First-principles data

C24H12B2N4S4 in P-1 by r²SCAN+rVV10 => electron density-of-states effective mass 5.2 m₀, effective DOS N_c (T = 300 K) 3e+20 cm^-3, splitting between the lowest and second-lowest conduction bands 2.11 eV, hole effective mass 2.7 m₀, density of states effective mass of holes 5.3 m₀, effective density of states in the valence band at room temperature 3.1e+20 cm^-3
TlPb2AlF8 in P-1 by DFT (r2SCAN) => electron density-of-states effective mass 0.87 m₀, effective DOS N_c (T = 300 K) 2e+19 cm^-3, splitting between the lowest and second-lowest conduction bands 0.99 eV, hole effective mass 4.9 m₀, density of states effective mass of holes 10 m₀, effective density of states in the valence band at room temperature 8.4e+20 cm^-3
MgIn2GeO6 in R3 by DFT (r2SCAN) => electron density-of-states effective mass 0.26 m₀, effective DOS N_c (T = 300 K) 3.4e+18 cm^-3, splitting between the lowest and second-lowest conduction bands 3.03 eV, hole effective mass 3.1 m₀, density of states effective mass of holes 11 m₀, effective density of states in the valence band at room temperature 8.9e+20 cm^-3
C9H6FNO3S in P-1 by r²SCAN+rVV10 => electron density-of-states effective mass 4.2 m₀, effective DOS N_c (T = 300 K) 2.2e+20 cm^-3, splitting between the lowest and second-lowest conduction bands 0.16 eV, hole effective mass 5.8 m₀, density of states effective mass of holes 5.1 m₀, effective density of states in the valence band at room temperature 2.9e+20 cm^-3
Li6WO6 in R-3 by DFT (r2SCAN) => electron density-of-states effective mass 4.2 m₀, effective DOS N_c (T = 300 K) 2.2e+20 cm^-3, splitting between the lowest and second-lowest conduction bands 0.19 eV, hole effective mass 3.5 m₀, density of states effective mass of holes 13 m₀, effective density of states in the valence band at room temperature 1.2e+21 cm^-3
Na2Ti9O19 in C2/m by DFT (r2SCAN) => electron density-of-states effective mass 3.1 m₀, effective DOS N_c (T = 300 K) 1.4e+20 cm^-3, splitting between the lowest and second-lowest conduction bands 0.05 eV, hole effective mass 7.2 m₀, density of states effective mass of holes 8.9 m₀, effective density of states in the valence band at room temperature 6.7e+20 cm^-3
KTlZrTe3 in P2_1/m by r²SCAN+rVV10 => electron density-of-states effective mass 1.9 m₀, effective DOS N_c (T = 300 K) 6.5e+19 cm^-3, splitting between the lowest and second-lowest conduction bands 0.09 eV, hole effective mass 0.62 m₀, density of states effective mass of holes 1.5 m₀, effective density of states in the valence band at room temperature 4.6e+19 cm^-3
CaB2S4 in Pbcn by DFT (r2SCAN) => electron density-of-states effective mass 2.6 m₀, effective DOS N_c (T = 300 K) 1e+20 cm^-3, splitting between the lowest and second-lowest conduction bands 0.00 eV, hole effective mass 1.0 m₀, density of states effective mass of holes 3.4 m₀, effective density of states in the valence band at room temperature 1.5e+20 cm^-3
Na3(CO3)F in R-3c by DFT (r2SCAN) => electron density-of-states effective mass 0.59 m₀, effective DOS N_c (T = 300 K) 1.1e+19 cm^-3, splitting between the lowest and second-lowest conduction bands 0.85 eV, hole effective mass 6.8 m₀, density of states effective mass of holes 5.6 m₀, effective density of states in the valence band at room temperature 3.3e+20 cm^-3
Ba3Cr2WO9 in P63/mmc by r²SCAN+U => electron density-of-states effective mass 5.4 m₀, effective DOS N_c (T = 300 K) 3.1e+20 cm^-3, E(next same-spin CB) − E(lowest CB) 0.00 eV, hole effective mass 8.5 m₀, density of states effective mass of holes 11 m₀, effective density of states in the valence band at room temperature 8.6e+20 cm^-3
Ca3NBr3 in P21/m by r²SCAN+rVV10 => electron density-of-states effective mass 1.2 m₀, effective DOS N_c (T = 300 K) 3.2e+19 cm^-3, splitting between the lowest and second-lowest conduction bands 0.00 eV, hole effective mass 25 m₀, density of states effective mass of holes 21 m₀, effective density of states in the valence band at room temperature 2.5e+21 cm^-3
Cd3ZnCl8 in R-3m by r²SCAN+rVV10 => electron density-of-states effective mass 0.38 m₀, effective DOS N_c (T = 300 K) 5.9e+18 cm^-3, splitting between the lowest and second-lowest conduction bands 0.70 eV, hole effective mass 2.2 m₀, density of states effective mass of holes 10 m₀, effective density of states in the valence band at room temperature 7.9e+20 cm^-3
C10H20MgO12 in P-1 by r²SCAN+rVV10 => electron density-of-states effective mass 3.4 m₀, effective DOS N_c (T = 300 K) 1.6e+20 cm^-3, splitting between the lowest and second-lowest conduction bands 0.74 eV, hole effective mass 6.2 m₀, density of states effective mass of holes 5.9 m₀, effective density of states in the valence band at room temperature 3.6e+20 cm^-3
BaCuGaF6 in C2 by DFT (r2SCAN) => electron density-of-states effective mass 0.66 m₀, effective DOS N_c (T = 300 K) 1.4e+19 cm^-3, splitting between the lowest and second-lowest conduction bands 2.53 eV, hole effective mass 16 m₀, density of states effective mass of holes 15 m₀, effective density of states in the valence band at room temperature 1.5e+21 cm^-3
Na2Mo2O7 in Cmce by DFT (r2SCAN) => electron density-of-states effective mass 12 m₀, effective DOS N_c (T = 300 K) 1.1e+21 cm^-3, splitting between the lowest and second-lowest conduction bands 0.00 eV, hole effective mass 8.5 m₀, density of states effective mass of holes 14 m₀, effective density of states in the valence band at room temperature 1.3e+21 cm^-3
KLiZnCl4 in P2_1/m by r²SCAN+rVV10 => electron density-of-states effective mass 0.49 m₀, effective DOS N_c (T = 300 K) 8.6e+18 cm^-3, splitting between the lowest and second-lowest conduction bands 1.41 eV, hole effective mass 2.3 m₀, density of states effective mass of holes 5.8 m₀, effective density of states in the valence band at room temperature 3.5e+20 cm^-3
C6H14N2O2Si in P-1 by r²SCAN+rVV10 => electron density-of-states effective mass 2.2 m₀, effective DOS N_c (T = 300 K) 8.1e+19 cm^-3, splitting between the lowest and second-lowest conduction bands 0.16 eV, hole effective mass 11 m₀, density of states effective mass of holes 11 m₀, effective density of states in the valence band at room temperature 8.6e+20 cm^-3
Rb3Ac2US6 in C2/m by r²SCAN+rVV10 => electron density-of-states effective mass 0.72 m₀, effective DOS N_c (T = 300 K) 1.5e+19 cm^-3, E(next same-spin CB) − E(lowest CB) 0.33 eV, E_CBM(opposite spin) − E_CBM 0.14 eV, hole effective mass 39 m₀, density of states effective mass of holes 16 m₀
CaAl2O(BO3)2 in R32 by DFT (r2SCAN) => electron density-of-states effective mass 0.55 m₀, effective DOS N_c (T = 300 K) 1e+19 cm^-3, splitting between the lowest and second-lowest conduction bands 1.87 eV, hole effective mass 7.6 m₀, density of states effective mass of holes 21 m₀, effective density of states in the valence band at room temperature 2.4e+21 cm^-3
Ba3Co2O8 in R-3m by r²SCAN+U => electron density-of-states effective mass 7.7 m₀, effective DOS N_c (T = 300 K) 5.4e+20 cm^-3, splitting between the lowest and second-lowest conduction bands 0.02 eV, hole effective mass 5.5 m₀, density of states effective mass of holes 13 m₀, effective density of states in the valence band at room temperature 1.2e+21 cm^-3
CuCrGeS4 in Imma by DFT (r2SCAN) => electron density-of-states effective mass 0.69 m₀, effective DOS N_c (T = 300 K) 1.4e+19 cm^-3, E(next same-spin CB) − E(lowest CB) 0.18 eV, hole effective mass 0.94 m₀, density of states effective mass of holes 1.2 m₀, effective density of states in the valence band at room temperature 3.5e+19 cm^-3
NaAg(NO2)2 in Fdd2 by DFT (r2SCAN) => electron density-of-states effective mass 9.6 m₀, effective DOS N_c (T = 300 K) 7.5e+20 cm^-3, splitting between the lowest and second-lowest conduction bands 0.00 eV, hole effective mass 5.6 m₀, density of states effective mass of holes 8.3 m₀, effective density of states in the valence band at room temperature 6e+20 cm^-3
Rb4US5 in I4/m by r²SCAN+rVV10 => electron density-of-states effective mass 27 m₀, effective DOS N_c (T = 300 K) 3.5e+21 cm^-3, splitting between the lowest and second-lowest conduction bands 0.07 eV, hole effective mass 13 m₀, density of states effective mass of holes 11 m₀, effective density of states in the valence band at room temperature 8.8e+20 cm^-3
ZnIn2Te4 in I-42m by r²SCAN+rVV10 => electron density-of-states effective mass 0.32 m₀, effective DOS N_c (T = 300 K) 4.6e+18 cm^-3, splitting between the lowest and second-lowest conduction bands 1.10 eV, hole effective mass 0.47 m₀, density of states effective mass of holes 1.1 m₀, effective density of states in the valence band at room temperature 2.7e+19 cm^-3